According to r2SCAN+U, the Vac_O[0] defect in Sr2ScWO6 (#148) (O-rich) has a formation enthalpy of 5.93 eV.

According to r2SCAN, the Vac_Na[0] defect (site 4 of 4) in Na4FeO3 (#9) (32-atom cell, from the pure elements) (remark: doubtful: the run may have ended in a false, metastable or unconverged electronic or spin state) has a formation enthalpy of 1.67 eV.

At the PBEsol level, a neutral Cd vacancy (site 2 of 2) in Cd4HgTe5 (I-4m2) (30-atom cell, from the pure elements) shows a formation enthalpy of 2.42 eV.

At the r2SCAN level, a neutral Ti interstitial in ZrTiGe4O12 (C2) (36-atom cell, from the pure elements) shows a formation enthalpy of -1.77 eV.